DFT results

hexagonal Ga5 Rh1 Zr3 in No. 189 by DFT (r2SCAN) -> bare plasma frequency ω_pl 3.19 eV, Fermi velocity v_F (rms) 4.52 ×10⁵ m/s, resistivity–mean free path product (ρλ) 22.8 ×10⁻¹⁶ Ω m², lowest plasma frequency ω_p 2.91 eV, ħω_p (max) 3.69 eV, product of bulk resistivity and mean free path (ρ_0λ) along the optimal axis 14.3 ×10⁻¹⁶ Ω m²